First-principles data

[r2SCAN+rVV10] Ba3Sb4O (P21/c): theoretical least direct gap = 0.56 eV, theoretical band gap with spin-orbit coupling = 0.48 eV
[r2SCAN] ordered BaMg0.75Zn0.25 (Pmm2, #25): volume = 43.1 Å³/atom
[r2SCAN] Hf5Zr (P-62m, #189): states at the Fermi level per eV per atom of its element (Hf 5d) = 0.56, states at the Fermi level per eV per atom of its element (Zr 4d) = 0.63
[HSE06] CuMgP2O7 (C2, #5): sizes of the largest moments within atomic spheres (Cu) = 0.80 μB
[r2SCAN] Ba6Co25S27 (P-1, #2): mean Bader charge (Ba) = 1.49 e, mean Bader charge (Co) = 0.72 e, mean Bader charge (S) = -0.99 e
[r2SCAN] Ti8C4O3N (R-3m, #166): quadrupole coupling size (N) = 0.176 MHz, highest NQR line (N) = 0.132 MHz
[r2SCAN+D3(BJ)] orthorhombic CsSnBr3 (Pnma) (remark: doubtful: it includes the strain energy of another functional's geometry): energy of formation = -1.54 eV/atom
[PBEsol] Ba4Zn (I4/mmm, #139): elastic constant C33 = 17.68 GPa, elastic constant C44 = 8.46 GPa, Poisson's ratio (Hill average) = 0.237, longitudinal speed of sound in a polycrystal = 2.230 km/s, transverse speed of sound in a polycrystal = 1.309 km/s, elastic Debye temperature = 119.6 K
[r2SCAN+rVV10] Sr2RhCu (R3m, #160): field gradient Vzz (Rh) = 2.88 ×10²¹ V/m², field gradient's asymmetry (Rh) = 0.00, field gradient Vzz (Cu) = 2.48 ×10²¹ V/m², field gradient's asymmetry (Cu) = 0.00, quadrupole coupling size (Cu) = 13.2 MHz, highest NQR line (Cu) = 6.60 MHz
[r2SCAN] CrRuZn (I4mm, #107): interband ε2 (3 eV) = 20, interband ε2 (5 eV) = 8.6
[r2SCAN with HSE06 band edges] BaSi7N10 (Pc, #7), substitutional carbon on the nitrogen site, 2a site (0.46, 0.46, 0.15), most favorable growth conditions for the defect (remark: further charges may be stable): formation energy with Fermi level in mid gap = 1.36 eV
[HSE06] anatase (TiO2), substitutional aluminum on the titanium site paired with substitutional magnesium on the titanium site: metastable transition level above valence band (-1/-2) = 1.71 eV, metastable transition level below conduction band (-1/-2) = 1.94 eV, metastable transition level above valence band (-2/-3) = 1.13 eV, metastable transition level below conduction band (-2/-3) = 2.52 eV